We ran r²SCAN on Zr6Ni16Ge7 in Fm-3m and found that its relative increase in electrical resistivity with temperature at 300 K is 0.37 % per K, its electrical resistivity at 77 K is 9.7 uOhm cm, its lowest 8 nm nanowire resistivity among the three axes at 300 K is 100 uOhm cm, its electronic mean free path λ at T = 300 K weighted by contribution to the current is 3.9 nm, its transport relaxation time τtr (Drude model, 300 K) is 18 fs and its electronic heat conductivity λe at 300 K by the Wiedemann–Franz–Lorenz law is 10 W/m·K.
When Ni4ZrMg in F-43m is calculated with r²SCAN, the relative increase in electrical resistivity with temperature at 300 K is 0.37 % per K, the electrical resistivity at 77 K is 3.3 uOhm cm, the lowest 8 nm nanowire resistivity among the three axes at 300 K is 46 uOhm cm, the electronic mean free path λ at T = 300 K weighted by contribution to the current is 9.2 nm, the transport relaxation time τtr (Drude model, 300 K) is 28 fs and the electronic heat conductivity λe at 300 K by the Wiedemann–Franz–Lorenz law is 31 W/m·K.
We ran r²SCAN on CaSi3 in I4/mmm and found that its relative increase in electrical resistivity with temperature at 300 K is 0.39 % per K, its electrical resistivity at 77 K is 3.3 uOhm cm, its lowest 8 nm nanowire resistivity among the three axes at 300 K is 34 uOhm cm, its electronic mean free path λ at T = 300 K weighted by contribution to the current is 6.8 nm, its transport relaxation time τtr (Drude model, 300 K) is 8.2 fs and its electronic heat conductivity λe at 300 K by the Wiedemann–Franz–Lorenz law is 26 W/m·K.
When Al4Zr3C6 in R-3m is calculated with r²SCAN, the relative increase in electrical resistivity with temperature at 300 K is 0.49 % per K, the electrical resistivity at 77 K is 2.3 uOhm cm, the lowest 8 nm nanowire resistivity among the three axes at 300 K is 50 uOhm cm, the electronic mean free path λ at T = 300 K weighted by contribution to the current is 12 nm, the transport relaxation time τtr (Drude model, 300 K) is 21 fs and the electronic heat conductivity λe at 300 K by the Wiedemann–Franz–Lorenz law is 20 W/m·K.
We ran r²SCAN on fluorite protactinium dioxide and found that its relative increase in electrical resistivity with temperature at 300 K is 0.46 % per K, its electrical resistivity at 77 K is 2.4 uOhm cm, its lowest 8 nm nanowire resistivity among the three axes at 300 K is 60 uOhm cm, its electronic mean free path λ at T = 300 K weighted by contribution to the current is 4.2 nm, its transport relaxation time τtr (Drude model, 300 K) is 13 fs and its electronic heat conductivity λe at 300 K by the Wiedemann–Franz–Lorenz law is 20 W/m·K.
When Zr5Si4 in P41212 is calculated with r²SCAN, the relative increase in electrical resistivity with temperature at 300 K is 0.38 % per K, the electrical resistivity at 77 K is 10 uOhm cm, the lowest 8 nm nanowire resistivity among the three axes at 300 K is 95 uOhm cm, the electronic mean free path λ at T = 300 K weighted by contribution to the current is 3.6 nm, the transport relaxation time τtr (Drude model, 300 K) is 12 fs and the electronic heat conductivity λe at 300 K by the Wiedemann–Franz–Lorenz law is 8.9 W/m·K.